DFT results

At the r2SCAN meta-GGA level, AuGa3Mg2 (space group Cmcm) shows a unit cell volume (Z = 4) of 432.2 Å³.
At the DFT (PBEsol) level, CsCl-type AlRu shows a unit cell volume (2 atoms) of 26.37 Å³.
According to HISS+SOC, C15b Laves phase Cu4MgSn has a unit cell volume (Z = 4) of 349.2 Å³.
At the PET-OMat-S (machine-learned potential) level, Si2TaW (space group Amm2) shows a unit cell volume (Z = 2) of 119.5 Å³ and a volume per atom of 14.94 Å³.
At the r2SCAN meta-GGA level, olivine-type Mg2S4Sn shows a unit cell volume (28 atoms) of 612.4 Å³.
At the SCAN+rVV10 level, BiSb3Se6 (space group Pm) shows a unit cell volume (10 atoms) of 277.1 Å³ and a volume per atom of 27.71 Å³.
At the PET-OMAD-S (machine-learned potential) level, NaPSr (space group P-62m) shows a unit cell volume (9 atoms) of 222.6 Å³.
At the DFT (PBE) level, W (space group Im-3m) shows a unit cell volume (2 atoms) of 32.05 Å³ and a volume per atom of 16.03 Å³.
According to SevenNet-l3i5 (machine-learned potential), Co2Mo2Si3Ti (space group Cmcm) has a unit cell volume of 426.7 Å³, a number of formula units Z of 4 and a volume per atom of 13.33 Å³.
According to DFT (PBE), AgAu2Sn (space group P-6m2) has a unit cell volume (Z = 1) of 91.07 Å³ and a volume per atom of 22.77 Å³.
According to r2SCAN meta-GGA, Al15Lu17O48 (space group P-1) has a unit cell volume (Z = 1) of 810.4 Å³ and a volume per atom of 10.13 Å³.
According to r2SCAN meta-GGA, FeGe2Mn (space group Pmm2) has a unit cell volume of 177.2 Å³ and a number of formula units Z of 3.
At the DFT (PBEsol) level, Sr2LaNbO6 (space group C2/m) shows a unit cell volume of 298.3 Å³ and a number of formula units Z of 2.
At the DFT (PBEsol) level, Al5PSb4 (space group R3m) shows a unit cell volume (hexagonal axes, 30 atoms) of 823.5 Å³ and a volume per atom of 27.45 Å³.
According to r2SCAN+rVV10, O6Pd2Ru (space group P-31m) has a unit cell volume (9 atoms) of 101.5 Å³.
At the r2SCAN meta-GGA level, CaZn3Ga (space group Fmm2) shows a unit cell volume (20 atoms) of 374.2 Å³.